monoclinic copper scandium iridium sulfide (Cu2ScIrS4) (space group Pm) by DFT-r2SCAN -> net magnetization 0.00 μ_B/atom
antiperovskite Ca3NSb, under uniaxial strain of -1.6% in the [001] direction by TASK -> orientationally averaged effective hole mass (harmonic average) 0.292 mₑ
orthorhombic Sn3BrCl5 (space group Amm2) by r2SCAN+rVV10 -> net magnetization 0.00 μ_B/atom
cubic Nb2Hg2O6Se (space group Fd-3m) by DFT-HSE06 -> calculated bandgap 3.15 eV
triclinic HgSbAsS4 (space group P1) by r2SCAN+rVV10 -> mean atomic volume 24.4 A^3/atom
orthorhombic vanadium nickel silicide (VNi4Si) (space group Pmn21) by DFT-r2SCAN -> calculated bandgap 0.00 eV
tetragonal KCsH2F4 (space group I422) by DFT-PBEsol -> CBM effective mass 0.52 mₑ
hexagonal MgOHBr (space group P63mc) by r2SCAN+D3 -> net magnetization 0.00 μ_B/atom